Simulation summary

DFT (PBEsol) run on (010)-oriented monoclinic GeSi2N4 surface (#11), 5.9 Å slab finished: surface energy γ = 2.53 J m-2
DFT (PBEsol) run on (001)-oriented cubic Pt3Li2B surface (#212), 6.8 Å slab finished: surface energy γ = 1.68 J m-2